DFT results

Task: estimate the r2SCAN result for NaAgCl2 (space group R-3m).
Answer: nearest neighbours (Ag–Cl) 2.78 Å and nearest neighbours (Na–Cl) 2.80 Å

Task: estimate the r2SCAN+rVV10 result for Rb3UPu3S8 (space group R-3m).
Answer: nearest neighbours (U–S) 2.73 Å, nearest neighbours (Pu–S) 2.80 Å and nearest neighbours (Rb–S) 3.34 Å

Q: What does r2SCAN give for Au14GaGe (space group Amm2)?
A: The nearest neighbours (Au–Ga) is 2.83 Å, the nearest neighbours (Au–Ge) is 2.84 Å and the nearest neighbours (Au–Au) is 2.88 Å.

Task: estimate the r2SCAN+rVV10 result for InSb3S6 (space group Cmc21).
Answer: nearest neighbours (In–S) 2.42 Å and nearest neighbours (Sb–S) 2.46 Å

Task: estimate the r2SCAN result for CaRh2Ga2 (space group I4/mmm).
Answer: nearest neighbours (Rh–Ga) 2.44 Å and nearest neighbours (Ca–Rh) 3.27 Å

Q: What does r2SCAN+rVV10 give for NaSn2As2 (space group R-3m)?
A: The nearest neighbours (Sn–As) is 2.68 Å and the nearest neighbours (Na–As) is 3.06 Å.

Task: estimate the r2SCAN result for Y3Ni2PdAl3 (space group P-62m).
Answer: nearest neighbours (Pd–Al) 2.60 Å, nearest neighbours (Ni–Al) 2.72 Å and nearest neighbours (Y–Ni) 2.88 Å

Task: estimate the r2SCAN+rVV10 result for RbEuZnS3 (space group Cmcm).
Answer: nearest neighbours (Zn–S) 2.30 Å, nearest neighbours (Eu–S) 2.78 Å and nearest neighbours (Rb–S) 3.33 Å

Task: estimate the r2SCAN result for Rb2UZrO6 (space group Fm-3m).
Answer: nearest neighbours (U–O) 2.10 Å, nearest neighbours (Zr–O) 2.12 Å and nearest neighbours (Rb–O) 2.99 Å

Task: estimate the r2SCAN+rVV10 result for Rb5I3Br2 (space group C2/m).
Answer: nearest neighbours (Rb–Br) 3.46 Å and nearest neighbours (Rb–I) 3.59 Å

Q: What does r2SCAN give for LaZn2Si2 (space group P4/mmm)?
A: The nearest neighbours (Si–Si) is 2.33 Å, the nearest neighbours (Zn–Si) is 2.60 Å and the nearest neighbours (La–Si) is 3.15 Å.

Q: What does r2SCAN give for Tm5Pt4 (space group Pnma)?
A: The nearest neighbours (Tm–Pt) is 2.76 Å and the nearest neighbours (Pt–Pt) is 2.77 Å.

Task: estimate the r2SCAN result for ScCuP2 (space group P4/nmm).
Answer: nearest neighbours (Cu–P) 2.38 Å, nearest neighbours (P–P) 2.53 Å and nearest neighbours (Sc–P) 2.72 Å

Task: estimate the r2SCAN+rVV10 result for C12H12CuN2O8 (space group P-1).
Answer: nearest neighbours (H–O) 0.97 Å, nearest neighbours (H–C) 1.08 Å, nearest neighbours (C–O) 1.24 Å, nearest neighbours (N–C) 1.33 Å and nearest neighbours (Cu–O) 1.95 Å

Q: What does r2SCAN give for Ca2Pt3AuGa4 (space group P-4m2)?
A: The nearest neighbours (Pt–Ga) is 2.45 Å, the nearest neighbours (Au–Ga) is 2.55 Å and the nearest neighbours (Ca–Ga) is 3.30 Å.

Task: estimate the r2SCAN result for K2Ga2O(BO3)2 (space group P321).
Answer: nearest neighbours (B–O) 1.37 Å, nearest neighbours (Ga–O) 1.79 Å and nearest neighbours (K–O) 2.63 Å

Q: What does r2SCAN+rVV10 give for SrLa3Bi4 (space group P2/c)?
A: The nearest neighbours (La–Bi) is 3.27 Å and the nearest neighbours (Sr–Bi) is 3.37 Å.

Q: What does r2SCAN give for Sr2Pd3Sn (space group R-3m)?
A: The nearest neighbours (Pd–Sn) is 2.77 Å and the nearest neighbours (Sr–Pd) is 3.20 Å.

Task: estimate the r2SCAN+rVV10 result for Cu2OsBr6 (space group R-3).
Answer: nearest neighbours (Cu–Br) 2.35 Å and nearest neighbours (Os–Br) 2.49 Å

Q: What does r2SCAN+U+rVV10 give for AgMn5Br12 (space group C2/m)?
A: The nearest neighbours (Ag–Br) is 2.62 Å and the nearest neighbours (Mn–Br) is 2.64 Å.

Q: What does r2SCAN+rVV10 give for CuAt (space group I4/m)?
A: The nearest neighbours (Cu–Cu) is 2.45 Å and the nearest neighbours (Cu–At) is 2.70 Å.

Task: estimate the r2SCAN+U result for Na3Ag3NiF8 (space group R-3m).
Answer: nearest neighbours (Ni–F) 2.02 Å, nearest neighbours (Na–F) 2.25 Å and nearest neighbours (Ag–F) 2.48 Å

Task: estimate the r2SCAN result for Ba4YIr3O12 (space group C2/m).
Answer: nearest neighbours (Ir–O) 1.92 Å, nearest neighbours (Y–O) 2.20 Å and nearest neighbours (Ba–O) 2.83 Å

Q: What does r2SCAN give for ZrNbHgC (space group P-3m1)?
A: The nearest neighbours (Nb–C) is 2.19 Å, the nearest neighbours (Zr–C) is 2.28 Å and the nearest neighbours (Nb–Hg) is 3.05 Å.

Q: What does r2SCAN+rVV10 give for KZnNpSe3 (space group Cmcm)?
A: The nearest neighbours (Zn–Se) is 2.42 Å, the nearest neighbours (Np–Se) is 2.93 Å and the nearest neighbours (K–Se) is 3.32 Å.

Q: What does r2SCAN give for MgIrO4 (space group P21/c)?
A: The nearest neighbours (Ir–O) is 1.87 Å and the nearest neighbours (Mg–O) is 2.03 Å.

Q: What does r2SCAN+rVV10 give for C8H7N3O (space group P21/c)?
A: The nearest neighbours (H–O) is 1.01 Å, the nearest neighbours (C–H) is 1.08 Å, the nearest neighbours (C–N) is 1.32 Å, the nearest neighbours (C–O) is 1.35 Å and the nearest neighbours (C–C) is 1.38 Å.

Task: estimate the r2SCAN+rVV10 result for PdN2F3 (space group C2/m).
Answer: nearest neighbours (N–N) 1.09 Å and nearest neighbours (Pd–F) 1.87 Å

Q: What does r2SCAN give for Sr2Zn5Sn3 (space group Ibam)?
A: The nearest neighbours (Zn–Zn) is 2.59 Å, the nearest neighbours (Zn–Sn) is 2.66 Å and the nearest neighbours (Sr–Zn) is 3.34 Å.

Q: What does r2SCAN give for CsMgZn3P3 (space group Pmm2)?
A: The nearest neighbours (Zn–P) is 2.39 Å, the nearest neighbours (Mg–P) is 2.48 Å and the nearest neighbours (Cs–P) is 3.75 Å.

Q: What does r2SCAN+rVV10 give for chalcostibite CuSbS2?
A: The nearest neighbours (Cu–S) is 2.27 Å and the nearest neighbours (Sb–S) is 2.44 Å.

Q: What does r2SCAN give for La6PdAu2 (space group P21/c)?
A: The nearest neighbours (La–Pd) is 2.88 Å and the nearest neighbours (La–Au) is 3.06 Å.